[r2SCAN+U] Fe11O16 (space group R-3m): net moment per formula unit = 14.00 μB
[r²SCAN] orthorhombic VMn2Co3Ge2Si (space group Amm2): net moment = 12.40 μB per formula unit
[r²SCAN] orthorhombic Ce2Nd2O7 (space group Cmcm) (remark: 4f moments left out): magnetic moment per formula unit = 0.00 μB
[r2SCAN+U] triclinic Co3F8·2H2O (space group P-1): magnetic moment = 3.00 μB per formula unit
[r²SCAN] orthorhombic La2Rh3Sn5 (space group Ibam): net moment per formula unit = 0.00 μB
[r²SCAN] trigonal KFeW2O8 (space group P-3m1): total magnetic moment per formula unit = 0.00 μB
[r²SCAN] tetragonal Pd12Cu3Ga (space group P4/mmm): magnetic moment = 0.00 μB per formula unit
[r²SCAN] tetragonal CaMg2Au4 (space group I4/mmm): magnetic moment = 0.00 μB per formula unit
[GGA-PBE] orthorhombic SrHgTi2O6 (space group Immm): magnetic moment per formula unit = 0.00 μB
[r2SCAN+rVV10] tetragonal AlCH (space group P4/nmm): total magnetic moment = 0.00 μB per formula unit
[GGA-PBE] tetragonal LiSc2Al9 (space group P4/mmm): total magnetic moment per formula unit = 0.00 μB
[r2SCAN+rVV10] Pt2Se (space group Pm) (remark: the magnetic order is undecided): total magnetic moment per formula unit = 0.11 μB